First-principles data

formula & space group & functional & result \\
\hline
iridium zinc germanide (Ir$_6$Zn$_5$Ge) & Cmmm, No. 65 & r2SCAN & energy above the hull (EAH) 8 meV/atom; cohesive energy 4.75 eV atom⁻¹; N(E$_F$) 0.30 per eV per atom; bare Sommerfeld coefficient 8.5 mJ/(mol K²); theoretical density 15.83 g/cc; formation enthalpy with spin-orbit coupling -0.227 eV atom⁻¹ \\
barium cobalt iridium arsenide (BaCoIrAs$_2$) & F222, No. 22 & PBEsol+DMFT & coefficient of the T-linear term in the electronic heat capacity 10.885 mJ/(mol K²) \\